Computed values

## SrCaAuP (Cm)
HSE06 hybrid DFT results
computed VBM–CBM gap: 1.0 eV